compound & space group & system & theory & remark & result \\
\hline
BaO$_3$(011) surface & Aea2 & top layer a half-occupied layer of O, then Ba, from the bulk band edges & HSE06 & - & VBM depth below vacuum 4.57 eV \\
tetragonal WO$_3$(001) with a B2 NdZn(100) overlayer & - & - & r²SCAN+rVV10 & this method failed a lab check: work of separation & interfacial work of separation 3.81 J m⁻² \\
monolayer W$_{0.5}$Mo$_{0.5}$S$_2$ stacked on monolayer PtTeS & - & - & HSE06 with r²SCAN's spin-orbit shift & - & calculated bandgap of PtTeS 1.23 eV; calculated bandgap of W0.5Mo0.5S2 2.05 eV \\
orthorhombic calcium zirconium trioxide & - & - & HSE06 & - & calculated minimum direct band gap 5.637 eV \\
CsTa3O6(SeO3)2 & P-3m1 & interstitial H, in the growth that favours it most & r²SCAN with HSE06 band edges & further charges may be stable & formation energy (E$_F$ = E$_g$/2) -0.13 eV \\
ThCN & C2/m & - & r2SCAN & - & rigidity modulus 36.7 GPa; modulus of elasticity in tension 98.9 GPa; Poisson's ratio (μ) 0.35; density ρ 8.42 g/cm3; K 92.4 GPa; Ranganathan–Ostoja-Starzewski anisotropy index 2.4 \\
CoRuP$_2$ & P2$_1$/m & - & HSE06 & - & average DOS within approximately ±0.2 eV of the Fermi level 0.146 states/eV per atom \\
barium fluorotitanate & R$\bar{3}$m & V$_{\mathrm{F}}$ & r²SCAN with HSE06 band edges & - & ZPL (h⁺ capture at q = 0) 5.61 eV; E$_{rel}$ (h⁺ capture at q = 0) 1.20 eV; average phonon energy for hole capture in charge state 0 58 meV; Huang–Rhys factor S (lower bound, hole capture, q = 0) 20.6; classical hole capture barrier (q = 0) 4.07 eV; free-to-bound emission peak (radiative hole capture, initial q = 0) 4.41 eV \\
Nb$_8$Al & Fmmm & - & r2SCAN & - & σ$_{abs}$/V for a small spherical nanoparticle in water at λ = 400–700 nm 14 μm²/μm³; σ$_{abs}$/V for a small spherical nanoparticle in water at λ = 700–1350 nm 2.8 μm²/μm³ \\
MgAu$_2$Sb & P4/mmm & - & r2SCAN & - & Sb NQCC (absolute value) 382 MHz; highest nuclear quadrupole resonance frequency of antimony 115 MHz \\
a-Si-N-O (40 at.% N and 20 at.% O, balance Si) & - & Si$_{\mathrm{N}}$, mean over sites & HSE06 & this method failed its lab check in oxides; a learned potential made the glass & (+1/-1) transition level above the valence band 1.91 eV; (+1/-1) transition level below the conduction band 2.77 eV \\
Ta$_3$Ir$_6$Cu$_2$Au & Immm & - & optB88-vdW & doubtful: it includes the strain energy of another functional's geometry & TaIr$_2$Cu–TaIr$_2$Au mixing energy (I4/mmm endmembers as reference) 1.252 meV/atom \\